Formula	Space group	Theory	Remark	Energy of mixing from ZrS3 and ZrTe3 in the P21/m structure [meV/atom]
monoclinic ZrTe2S	P2_1/m, monoclinic	rMS-RPBEl	doubtful: it includes the strain energy of another functional's geometry	34.12